Calculated properties

- La2GeS5 [No. 14]: r2SCAN+rVV10 La 5d electron count per atom (filled states) 1.7, La 4f electron count per atom (filled states) 0.2, DOS-weighted average of E − E_VBM over occupied La 4f states -1.28 eV, Ge 4s electron count per atom (filled states) 1.2, DOS-weighted average of E − E_VBM over occupied Ge 4s states -9.70 eV, Ge 4p electron count per atom (filled states) 2.2
- Ag4AsSe3 [No. 9]: r2SCAN Se 4p electron count per atom (filled states) 4.6, occupied Se 4p band center relative to the Fermi level -3.48 eV
- KOsH2Br8 [No. 2]: r2SCAN+rVV10 K 3p electron count per atom (filled states) 6.0, DOS-weighted average of E − E_VBM over occupied K 3p states -12.53 eV, Os 5d electron count per atom (filled states) 6.0, DOS-weighted average of E − E_VBM over occupied Os 5d states -3.53 eV, H 1s electron count per atom (filled states) 0.6, DOS-weighted average of E − E_VBM over occupied H 1s states -5.27 eV
- Hf2RhIrGe2 [No. 26]: r2SCAN Ge 4s electron count per atom (filled states) 1.3, occupied Ge 4s band center relative to the Fermi level -9.96 eV, Ge 4p electron count per atom (filled states) 3.0, occupied Ge 4p band center relative to the Fermi level -4.10 eV
- Y2Au3Si [Fmmm]: r2SCAN Y 4d electron count per atom (filled states) 2.1, occupied Y 4d band center relative to the Fermi level -2.76 eV, Au 5d electron count per atom (filled states) 9.6, occupied Au 5d band center relative to the Fermi level -5.02 eV, Si 3p electron count per atom (filled states) 3.3, occupied Si 3p band center relative to the Fermi level -2.96 eV
- Zr4Ge3Si [No. 6]: r2SCAN Zr 4d electron count per atom (filled states) 3.2, occupied Zr 4d band center relative to the Fermi level -2.36 eV, Ge 4s electron count per atom (filled states) 1.3, occupied Ge 4s band center relative to the Fermi level -9.55 eV, Ge 4p electron count per atom (filled states) 2.9, occupied Ge 4p band center relative to the Fermi level -3.64 eV
- BaAgAu2Ga [No. 119]: r2SCAN Ga 4s electron count per atom (filled states) 1.6, occupied Ga 4s band center relative to the Fermi level -5.84 eV, Ga 4p electron count per atom (filled states) 2.4, occupied Ga 4p band center relative to the Fermi level -2.87 eV
- Ba2Pd2Ga [No. 166]: r2SCAN+rVV10 Ga 4p electron count per atom (filled states) 2.4, occupied Ga 4p band center relative to the Fermi level -2.80 eV
- RbAg2PO4 [I-42m]: r2SCAN O 2p electron count per atom (filled states) 5.1, DOS-weighted average of E − E_VBM over occupied O 2p states -3.84 eV
- C4H4O4N2 [No. 14]: r2SCAN+rVV10 N 2p electron count per atom (filled states) 1.9, DOS-weighted average of E − E_VBM over occupied N 2p states -7.12 eV
- Rb2KPu3O12 [No. 166]: r2SCAN+U Pu 5f electron count per atom (filled states) 4.8, DOS-weighted average of E − E_VBM over occupied Pu 5f states -1.98 eV, O 2p electron count per atom (filled states) 4.4, DOS-weighted average of E − E_VBM over occupied O 2p states -2.28 eV
- Ir2PdGa3 [No. 123]: r2SCAN Ga 4p electron count per atom (filled states) 2.1, occupied Ga 4p band center relative to the Fermi level -5.07 eV
- La5IrSe4 [No. 139]: r2SCAN+rVV10 Se 4p electron count per atom (filled states) 4.5, occupied Se 4p band center relative to the Fermi level -4.29 eV
- Mg4Cu2In3 [No. 12]: r2SCAN Cu 3d electron count per atom (filled states) 9.8, occupied Cu 3d band center relative to the Fermi level -3.53 eV, In 5s electron count per atom (filled states) 1.5, occupied In 5s band center relative to the Fermi level -5.76 eV, In 5p electron count per atom (filled states) 3.0, occupied In 5p band center relative to the Fermi level -2.94 eV
- PrCdTl [No. 194]: r2SCAN Tl 6p electron count per atom (filled states) 2.8, occupied Tl 6p band center relative to the Fermi level -1.82 eV
- Ca12MgZn5 [No. 71]: r2SCAN Zn 3d electron count per atom (filled states) 10, occupied Zn 3d band center relative to the Fermi level -7.28 eV
- BaSr3Sn4O12 [Pm]: r2SCAN O 2p electron count per atom (filled states) 5.2, DOS-weighted average of E − E_VBM over occupied O 2p states -1.68 eV
- RbK2IBr4 [No. 15]: r2SCAN+rVV10 Rb 4p electron count per atom (filled states) 6.0, DOS-weighted average of E − E_VBM over occupied Rb 4p states -9.77 eV, K 3p electron count per atom (filled states) 6.0, DOS-weighted average of E − E_VBM over occupied K 3p states -12.52 eV, I 5p electron count per atom (filled states) 4.8, DOS-weighted average of E − E_VBM over occupied I 5p states -1.67 eV
- Mg8Ag6Sn [No. 148]: r2SCAN Ag 4d electron count per atom (filled states) 9.9, occupied Ag 4d band center relative to the Fermi level -5.42 eV, Sn 5s electron count per atom (filled states) 1.7, occupied Sn 5s band center relative to the Fermi level -7.45 eV, Sn 5p electron count per atom (filled states) 3.7, occupied Sn 5p band center relative to the Fermi level -2.89 eV
- YZrIrO6 [No. 163]: r2SCAN Y 4d electron count per atom (filled states) 1.1, DOS-weighted average of E − E_VBM over occupied Y 4d states -4.02 eV, Zr 4d electron count per atom (filled states) 1.7, DOS-weighted average of E − E_VBM over occupied Zr 4d states -4.41 eV, Ir 5d electron count per atom (filled states) 6.3, DOS-weighted average of E − E_VBM over occupied Ir 5d states -4.50 eV
- Zr3IrN [No. 63]: r2SCAN Zr 4d electron count per atom (filled states) 2.8, occupied Zr 4d band center relative to the Fermi level -2.51 eV, Ir 5d electron count per atom (filled states) 7.9, occupied Ir 5d band center relative to the Fermi level -3.22 eV, N 2p electron count per atom (filled states) 4.1, occupied N 2p band center relative to the Fermi level -4.76 eV
- Ni3Sn(PO4)4 [No. 6]: r2SCAN+U Ni 3d electron count per atom (filled states) 8.1, occupied Ni 3d band center relative to the Fermi level -3.03 eV, Sn 5s electron count per atom (filled states) 0.6, occupied Sn 5s band center relative to the Fermi level -8.52 eV, Sn 5p electron count per atom (filled states) 0.9, occupied Sn 5p band center relative to the Fermi level -5.98 eV
- Ir2ZnGe [P4/mmm]: r2SCAN Ir 5d electron count per atom (filled states) 8.3, occupied Ir 5d band center relative to the Fermi level -3.51 eV, Zn 3d electron count per atom (filled states) 10, occupied Zn 3d band center relative to the Fermi level -7.73 eV, Ge 4s electron count per atom (filled states) 1.4, occupied Ge 4s band center relative to the Fermi level -10.61 eV
- Nb8Pt [I4/mmm]: r2SCAN Nb 4d electron count per atom (filled states) 4.2, occupied Nb 4d band center relative to the Fermi level -1.84 eV, Pt 5d electron count per atom (filled states) 8.8, occupied Pt 5d band center relative to the Fermi level -4.25 eV